Computed values

crystal; system; theory; remark; result
melt-quenched amorphous Al28.57Mg14.29O57.14 (at.%); tellurium replacing aluminum; HSE06; "this method missed its lab check; a learned potential made the glass"; "standard deviation over sites of the vertical charge transition level above the VBM, charge +3 to +2 0.46 eV; standard deviation over sites of the vertical charge transition level above the VBM, charge +2 to +1 0.53 eV; standard deviation over sites of the vertical charge transition level above the VBM, charge 0 to +1 0.38 eV"
melt-quenched amorphous Hf16.67Si16.67O66.67 (at.%); zirconium replacing hafnium; HSE06; "this method missed its lab check; a learned potential made the glass"; "standard deviation over sites of the vertical charge transition level above the VBM, charge +1 to 0 0.52 eV; standard deviation over sites of the vertical charge transition level above the VBM, charge -1 to 0 0.29 eV"
melt-quenched amorphous Ga40O60 (at.%); interstitial nitrogen atom; HSE06; "this method missed its lab check; a learned potential made the glass; only 3 of 6 sites gave a value"; standard deviation over sites of the vertical charge transition level above the VBM, charge -2 to -1 0.30 eV
melt-quenched amorphous Al25Si12.5O62.5 (at.%); oxygen self-interstitial; HSE06; "this method missed its lab check; a learned potential made the glass; HSE06 spreads holes too much in silica; only 2 of 6 sites gave a value"; standard deviation over sites of the vertical charge transition level above the VBM, charge 0 to +1 0.23 eV